Within PBEsol, with HSE06's band energies, wurtzite MgTe (space group P63mc) (carriers: holes) is found to have a hole mobility from full matrix elements, along the best axis of 31 cm²/(V s), a hole mobility in the basal plane, where the crystal is tetragonal, trigonal or hexagonal of 26 cm²/(V s), a hole mobility along c, where the crystal is tetragonal, trigonal or hexagonal of 31 cm²/(V s), a weighted hole mobility, the mobility times the density-of-states mass to the power 3/2 of 54 cm²/(V s), a momentum relaxation time of holes of 18 fs and a size of the Seebeck coefficient with 10¹⁸ holes per cm³, by that model of 510 μV/K. MgBeS2 (space group P-4m2) was studied in r²SCAN, where its energy above hull equals 104 meV/atom, its cohesive energy equals 4.20 eV/atom and its density equals 2.21 g/cm³. Within r²SCAN, amorphous Cu0.64Y0.23Ti0.13 alloy (remark: a learned potential made the glass; this method failed its lab check) is found to have a total thermal conductivity at 300 K of 5.15 W/(m K), an electronic thermal conductivity at 300 K of 4.59 W/(m K) and a vibrational thermal conductivity at 300 K of 0.56 W/(m K). Within r²SCAN, Ga2CuNi3 (space group P4/mmm) is found to have a colour CIELAB (L*) of 79, a colour CIELAB (a*) of 0.00, a colour CIELAB (b*) of 8 and a colour CIELAB (C*) of 8. LaNiCuAl2 (space group P4/nmm) was studied in r²SCAN, where its field gradient Vzz (La) equals 7.84 ×10²¹ V/m², its field gradient's asymmetry (La) equals 0.00, its quadrupole coupling size (La) equals 39.1 MHz, its highest NQR line (La) equals 8.37 MHz, its field gradient Vzz (Ni) equals -0.04 ×10²¹ V/m² and its field gradient Vzz (Cu) equals 0.67 ×10²¹ V/m². P-type carriers in SnBi3Ag3Se8 (space group R-3m) was studied in HSE06+SOC, where its highest power factor over relaxation time (300 K) equals 22 ×10¹⁰ W/(m K² s), its highest power factor over relaxation time (600 K) equals 66 ×10¹⁰ W/(m K² s) and its highest power factor over relaxation time (900 K) equals 100 ×10¹⁰ W/(m K² s). Within r²SCAN, Al3ErC3 (space group P6_3/mmc) is found to have a mean Bader basin volume (Er) of 13.2 Å³, a mean Bader basin volume (Al) of 4.5 Å³ and a mean Bader basin volume (C) of 19.9 Å³. BaNdZn3GaO7 (space group P63mc) was studied in r²SCAN, where its bulk over shear modulus equals 3.33, its longitudinal sound speed equals 5.44 km/s, its transverse sound speed equals 2.52 km/s, its mean sound speed equals 2.84 km/s, its Debye temperature equals 347 K and its minimum lattice thermal conductivity equals 0.98 W/(m K).